DFT results

Formula & Symmetry & System & Method & Remark & Result & expt. \\
\hline
zinc-blende AsB & - & Zn_i migration, q = 0 & r²SCAN & In r2SCAN a form with the displaced host atom further from the guest, or the host further rearranged, lies up to 0.3 eV below the lowest compact form & migration barrier for 3D percolation 0.76 eV & - \\
AuSc2Zn2 & I4mm, #107 & - & r²SCAN & - & Bader partial charge averaged over Sc sites 1.50 e; Bader partial charge averaged over Au sites -1.32 e; Bader partial charge averaged over Zn sites -0.84 e & - \\
NiTeY3 & C2/m, #12 & - & r²SCAN+rVV10 & metallic, and in good metals electrons carry most of the heat & B/G 1.91; speed of sound (longitudinal) 4.17 km s⁻¹; vt 2.32 km s⁻¹; mean sound velocity vm 2.58 km s⁻¹; θ_Debye 260 K; minimum lattice thermal conductivity κ_min 0.56 W m-1 K-1 & - \\
Nb2O10TiU & Fddd, #70 & - & r²SCAN & - & calculated lowest direct bandgap 2.55 eV; calculated electronic band gap Eg with SOC included 2.30 eV & - \\
La2NiSb & Pnma, #62 & - & BEEF-vdW & - & ΔEf -0.82 eV/atom & - \\
Ba3In2O5Te & P4/mmm, #123 & conduction electrons & HSE06+SOC & - & Seebeck coefficient at 600 K and a carrier concentration of 1e+18 cm⁻³ -333 uV/K; Seebeck coefficient at 600 K and a carrier concentration of 1e+19 cm⁻³ -202 uV/K; Seebeck coefficient at 600 K and a carrier concentration of 1e+20 cm⁻³ -66 uV/K & - \\
Ag5AsSc & P4/mmm, #123 & - & MACE-MPA-0 (machine-learned potential) & - & lowest q = 0 optical phonon frequency ν_opt (minus sign if imaginary) 67.19 cm^-1 & - \\
SrTe2 (100) & I4/mcm, #140 & 6.9 Å slab & WC & - & surface electron affinity (EA) 3.91 eV & - \\
CHfSeTi & P-3m1, #164 & - & r²SCAN & - & λ at the reflectance dip 440 nm; dip reflectance 31 % & - \\
In3Ti2Zr2 & Cmmm, #65 & - & r²SCAN & - & DOS at the Fermi level 0.50 per eV per atom & - \\
Sr4As2O(110) on Rb2Se3(110) & - & - & r²SCAN+rVV10 & - & W_sep 0.66 J m⁻²; shortest nearest-neighbor distance across the interface 2.47 angstrom; interfacial dipole -1.10 eV & - \\
beta-B4LaO12Sc3 & R32, #155 & - & r²SCAN+U & - & theoretical density 3.80 g/cm^3; E_hull (compound itself excluded from the hull) -6 meV/atom & B4LaO12Sc3 (phase not stated): density = 3.8 g/cm³ (single crystal) \\
GaInMgSe4 & I-4, #82 & - & r²SCAN+rVV10 & - & bulk modulus B0 37 GPa & - \\
spinel Se4Y2Zn & - & - & r²SCAN+SOC & The undoped crystal's own electrons and holes change the coefficient by 10 μV/K or more up to 10¹⁸ per cm³ at 600 K and up to 10¹⁹ at 900 K, and the second set's often at heavier doping and lower temperature too. Those values, of which some even have their sign reversed, hang on the gap, and on giving electrons and holes the same relaxation time. r2SCAN usually makes a gap too narrow. HSE06 gives these bands a gap of 0.91 eV & intrinsic Seebeck coefficient at 300 K -452 uV/K; intrinsic Seebeck coefficient at 600 K -234 uV/K; intrinsic Seebeck coefficient at 900 K -165 uV/K & - \\
K2NiS4Ti & C2/c, #15 & - & r²SCAN+rVV10 shifted to the HSE06 gap & - & calculated absorption onset relative to the band gap 0.07 eV; photon energy at which the direct absorption coefficient reaches 10 μm⁻¹ 2.57 eV; α_dir(589 nm) 0.00 per μm; ideal PCE at 0.5 μm absorber thickness (direct transitions only) 12.1 % & - \\
La2O12W3 & C2/c, #15 & temperature: 600 K & r²SCAN & - & phonon thermal conductivity 1.1 W m-1 K-1; kL (no isotope scattering) 1.1 W m-1 K-1; phonon thermal conductivity for a grain size of 100 nm 1.1 W m-1 K-1; lattice contribution to the thermal diffusivity 0.45 mm²/s; CV per unit volume 2.48 MJ/(m³ K); anharmonic linewidth/frequency (heat-capacity-weighted, %) 6.1 & - \\
AsCdP & P3m1, #156 & - & GGA-PBEsol & - & bulk modulus B0 63 GPa & - \\
LaO4Y & Cm, #8 & - & r²SCAN & - & shear modulus μ 57.4 GPa; modulus of elasticity 152 GPa; lateral contraction ratio ν 0.32; theoretical density 5.71 g/cm^3; incompressibility K 140 GPa; universal anisotropic index 0.61 & - \\
Co4MgO36P12 & P1, #1 & - & r²SCAN+U & - & per-atom electron population of the occupied Co(3d) states 6.9; band center ε_3d − EF of occupied Co states -3.97 eV; per-atom electron population of the occupied P(3p) states 1.1; band center ε_3p − EF of occupied P states -6.58 eV; per-atom electron population of the occupied O(2p) states 5.0; band center ε_2p − EF of occupied O states -3.99 eV & - \\
Ca2O9PbZr3 & Pnma, #62 & - & r²SCAN & - & magnetic moment 0.00 Bohr magnetons per atom & - \\
Al2MnV & F-43m, #216 & - & r²SCAN+SOC & - & orbital moment μL of V for spins parallel to the a axis -0.019 Bohr magnetons; orbital moment μL of Mn for spins parallel to the a axis 0.007 Bohr magnetons & - \\
Cu12GaZn3 & P4/mmm, #123 & - & r²SCAN & - & Cu 3d PDOS at EF (states/eV/Cu atom) 0.087; Zn 3d PDOS at EF (states/eV/Zn atom) 0.006; Ga 4s PDOS at EF (states/eV/Ga atom) 0.078; Ga 4p PDOS at EF (states/eV/Ga atom) 0.46 & - \\
Zr5CSb3 & P63/mcm & Na substituting for Zr (17-fold site), 1 in 20 & PET-MAD-S 1.6 (machine-learned potential) & - & energy of substitution 1.90 eV & - \\
(H3O)Cl·H2O & P21/c, #14 & - & r²SCAN+rVV10 & - & principal EFG component Vzz at the Cl site 3.11 ×10²¹ V/m²; electric field gradient asymmetry η at the chlorine nucleus 0.65; magnitude of e²qQ/h at the Cl site 6.14 MHz; Cl NQR frequency ν_NQR (highest line) 3.28 MHz & - \\